r2SCAN meta-GGA gives Nb3BAs (space group Cmcm, orthorhombic) an average volume per atom of 15 Å³/atom.
r2SCAN meta-GGA gives BaCd(SO4)2 (space group C2/m, monoclinic) an average volume per atom of 15 Å³/atom.